{"formula": "YPSe3S", "sg": "P-1", "case": "(011) surface, ending in Se (out of YSe) over Se, P, Y (out of YSe) and S, from the bulk band edges", "xc": "r²SCAN+rVV10", "surface ionization potential [eV]": 6.19}
{"formula": "Mn₃O₈Zn₃", "sg": "#12", "case": "(0 0 1) slab, terminated by Mn over Zn, from the bulk band edges", "xc": "DFT-r2SCAN", "surface ionization potential [eV]": 2.48}
{"formula": "ClSbSe", "sg": "#156", "case": "two-dimensional crystal, 1 layer thick", "xc": "DFT-r2SCAN", "remark": "doubtful", "surface ionization potential [eV]": 5.99}
{"formula": "Ba3Sc2O6", "sg": "I4/mmm", "case": "(103) surface, ending in Ba over 2 O, from the bulk band edges", "xc": "DFT-HSE06", "surface ionization potential [eV]": 3.89}
{"formula": "wolframite-type MgO₄W", "sg": "#13", "case": "(0 1 0) slab, terminated by 2 O over Mg, from the bulk band edges", "xc": "DFT-r2SCAN", "surface ionization potential [eV]": 7.27}
{"formula": "LaS₃Y", "sg": "#11", "case": "(0 0 1) slab, terminated by S over Y, from the bulk band edges", "xc": "DFT-HSE06", "surface ionization potential [eV]": 5.58}
{"formula": "F₂O₆P₂Zr", "case": "neutral V_F center in a sheet, 33-atom supercell", "xc": "DFT-HSE06", "remark": "doubtful", "ionization potential [eV]": 7.29}
{"formula": "SeSn₃Te₂", "sg": "#164", "case": "(11-20) slab, thickness t = 4.4 Å", "xc": "N12-SX", "surface ionization potential [eV]": 4.83}
{"formula": "Cl₃Li₂Tl", "sg": "#71", "case": "(0 1 0) slab, thickness t = 10.2 Å", "xc": "mBEEF", "surface ionization potential [eV]": 7.22}
{"formula": "CdLiPSe₄", "sg": "#82", "case": "(1 0 0) slab, thickness t = 12.4 Å", "xc": "r²SCAN+D3(BJ)", "surface ionization potential [eV]": 6.07}
{"formula": "Ba2Cd2Sb3", "sg": "C2/m", "case": "(001) surface, ending in Ba over Sb, from the bulk band edges", "xc": "r²SCAN+rVV10", "surface ionization potential [eV]": 3.16}
{"formula": "perovskite O₃RbU", "case": "(1 0 0) slab", "xc": "DFT-r2SCAN", "surface ionization potential [eV]": 2.44}
{"formula": "Zn4SeS3", "sg": "P-43m", "case": "(100) surface, ending in half a plane of Zn over 2 S, from the bulk band edges", "xc": "DFT-r2SCAN", "surface ionization potential [eV]": 5.79}
{"formula": "AlGdO₃", "sg": "#167", "case": "(11-20) slab, terminated by 2 O over O, from the bulk band edges", "xc": "DFT-HSE06", "surface ionization potential [eV]": 7.75}
{"formula": "Hg₃Li₂Mg₃S₉Si", "sg": "#8", "case": "(0 1 0) slab", "xc": "DFT-r2SCAN", "surface ionization potential [eV]": 6.07}
{"formula": "Cu₂Mg₂P₄Sr₃", "sg": "#164", "case": "(0001) slab, terminated by Mg over P, from the bulk band edges", "xc": "DFT-HSE06", "surface ionization potential [eV]": 2.87}